InSbSe in Pm, vacancy on the Se sublattice, 1b (0.08 0.5 0.81), allowed μ_i giving the lowest defect E_form by r2SCAN+rVV10 with HSE06 band edges -> formation energy with Fermi level in mid gap 1.38 eV
LaRhPtSn₂ in P4/nmm by r2SCAN meta-GGA -> states at the Fermi level 0.46 per eV per atom
ZrW2O8, N substituting for O (1-fold site) in a sheet, 1 in 24 by HSE06 hybrid DFT -> electron affinity 6.6 eV
Pd3Ga in Pm-3m by MACE-MPA-0 (machine-learned potential) -> lowest optical phonon at the zone centre (negative if imaginary) 95.03 cm⁻¹
orthorhombic Ca₂Si by r2SCAN + spin-orbit coupling (remark: The undoped crystal's own electrons and holes change the coefficient by 10 μV/K or more up to 10¹⁸ per cm³ at 600 K and up to 10¹⁹ at 900 K, and the second set's often at heavier doping and lower temperature too. Those values, of which some even have their sign reversed, hang on the gap, and on giving electrons and holes the same relaxation time. r2SCAN usually makes a gap too narrow. HSE06 gives these bands a gap of 0.71 eV) -> undoped Seebeck coefficient (a, 300 K) 574 μV/K, undoped Seebeck coefficient (a, 600 K) 286 μV/K, undoped Seebeck coefficient (a, 900 K) 139 μV/K, undoped Seebeck coefficient (b, 300 K) -896 μV/K, undoped Seebeck coefficient (b, 600 K) -506 μV/K, undoped Seebeck coefficient (b, 900 K) -372 μV/K
BaAuZn2Sn in I4mm by r2SCAN meta-GGA -> nearest neighbours (Au–Zn) 2.65 Å, nearest neighbours (Zn–Sn) 2.76 Å, nearest neighbours (Ba–Sn) 3.56 Å
H₂HgF₄ in C2/m, under an applied pressure of 6 GPa by HSE06+D3 (remark: doubtful: two programs disagree under rVV10; without LO-TO splitting) -> highest zone-center phonon frequency 1976 cm⁻¹
NaAgZr₂F₁₁ in P1̄ by r2SCAN meta-GGA -> bulk over shear modulus 1.77, longitudinal sound speed 3.77 km/s, transverse sound speed 2.14 km/s, mean sound speed 2.38 km/s, Debye temperature 287 K, minimum lattice thermal conductivity 0.74 W/(m K)
PtCuGa in P3m1 by r2SCAN meta-GGA -> resistivity times mean free path along worst axis 18.7 ×10⁻¹⁶ Ω m²
Pd3GeSe in Pmc21 by r2SCAN meta-GGA -> states at the Fermi level 0.50 per eV per atom
TaWS₂Se₂ in P3m1, neutral S-on-W antisite, 24-atom simulation cell, with respect to the elemental phases by PET-OMAD-S (machine-learned potential) (remark: doubtful: it includes the strain energy of another functional's geometry) -> formation energy 5.1 eV
AgTi₄S₈ in C2/m by r2SCAN meta-GGA -> interband ε2 (0.5 eV) 1.5, interband ε2 (0.75 eV) 1.8, interband ε2 (1 eV) 7.7, interband ε2 (1.25 eV) 9.6, interband ε2 (1.5 eV) 11, interband ε2 (2 eV) 8.7